Within PBEsol, CrTe2 (Pa-3, #205) (remark: other calculations of this phase find no net moment) is found to have a total magnetic moment of 2.30 μB per formula unit.